First-principles data

formula  space group  theory  result
AgPbSm  P6_3mc, no. 186  DFT-PBEsol  conventional cell volume (Z = 2) 152.8 Å³
C3Ge4Si6Sn  Cm, no. 8  PET-OMat-S (machine-learned potential)  cell volume V (Z = 2) 469.3 Å³; volume per atom 16.76 Å³
La4MgMo2O12  P-1, no. 2  DFT-HSE06  cell volume V 238.3 Å³; number of formula units Z 1
Ge5PbSi4  I-4m2, no. 119  DFT-PBE  volume of the unit cell 477.4 Å³; number of formula units Z 2